Calculated properties

We ran PET-OMat-S+D3(BJ) (machine-learned potential) on GaAl4N5 in Imm2 and found that its lowest optical phonon at the zone centre (negative if imaginary) is 158.0 cm⁻¹.

We ran r2SCAN on tetragonal CaTiIr2Al intermetallic in I-4m2 and found that its states at Fermi level with spin-orbit coupling is 0.55 per eV per atom and its cohesive energy with spin-orbit coupling is 5.44 eV/atom.

When the (100) face of monoclinic Ga2Ti7O6 (gallium titanium oxide) in C2/m (terminated by O over Ti) is calculated with r2SCAN, the outer atoms move out from slab middle (O) is -0.11 Å.

We ran r2SCAN+rVV10 on RbCeS2 in R-3m and found that its site moments (Ce) is 0.99 μB.